DFT results

BeNi₃Si₄ in #2 by PBEsol+DMFT at 600 K with a fixed double counting => magnetic ions' share of the states at the poorer edge of the gap by DMFT, taken as 0 if there is no gap or a wide band sets it 0.00 %, electronic heat capacity coefficient by DMFT 4.0 mJ/(mol K²)
HfV₃CN₃ in #107, using the Ti₃HfCN₃ cell parameters by PBEsol+DMFT => electronic heat capacity coefficient γ 35.952 mJ/(mol K²)
CaYAu2In4 in Amm2 by r²SCAN => energy above hull 21 meV/atom, cohesive energy 3.47 eV/atom, states at Fermi level 0.24 per eV per atom, unenhanced Sommerfeld coefficient 4.64 mJ/(mol K²), density 8.81 g/cm³, formation energy with spin-orbit coupling -0.655 eV/atom
In₂Ag₂TeS₃ in #5 by r²SCAN+rVV10 => vibrational entropy (50 K) 69.6 J/(mol K), vibrational entropy (100 K) 144.0 J/(mol K), vibrational entropy (200 K) 252.0 J/(mol K), vibrational entropy (298 K) 324.8 J/(mol K), vibrational entropy (600 K) 459.2 J/(mol K), vibrational entropy (1000 K) 560.0 J/(mol K)